Within r²SCAN, FeNi₄ (space group P6₃/mmc) is found to have a net moment of 5.68 μB/formula unit.
Ni₅Cu₇ (space group C2/m) was studied in r²SCAN, where its total magnetic moment equals 0.00 μB per formula unit.